{"compound": "Na2SrSeS", "space_group": "P-3m1", "system": "superlattice period 2 + 2", "method": "PET-OMat-S (machine-learned potential)", "Hill shear modulus [GPa]": 20.16, "Young's modulus (Voigt–Reuss–Hill average) [GPa]": 50.27, "C11 [GPa]": 59.36, "C12 [GPa]": 21.46, "C13 [GPa]": 21.14, "C33 [GPa]": 52.12}
{"compound": "Sn2AsI", "space_group": "R-3m", "method": "PET-OMAD-S (machine-learned potential)", "Hill shear modulus [GPa]": 13.19, "Young's modulus (Voigt–Reuss–Hill average) [GPa]": 35.24, "C11 [GPa]": 52.99, "C12 [GPa]": 21.87, "C13 [GPa]": 30.17, "C33 [GPa]": 51.99}
{"compound": "Fe7Pt2Pd5", "space_group": "P4/mmm", "method": "PET-OMat-S (machine-learned potential)", "Hill shear modulus [GPa]": 78.99, "Young's modulus (Voigt–Reuss–Hill average) [GPa]": 202.0, "C11 [GPa]": 283.2, "C12 [GPa]": 36.89, "C13 [GPa]": 122.3, "C33 [GPa]": 249.4}
{"compound": "Li2SiSSe2", "space_group": "Imm2", "method": "PET-OMat-S (machine-learned potential)", "Hill shear modulus [GPa]": 12.30, "Young's modulus (Voigt–Reuss–Hill average) [GPa]": 32.97, "Poisson's ratio (Voigt–Reuss–Hill average)": 0.341, "isotropic aggregate VP [km/s]": 4.151, "polycrystalline shear wave velocity [km/s]": 2.041, "ΘD (elastic) [K]": 244.4}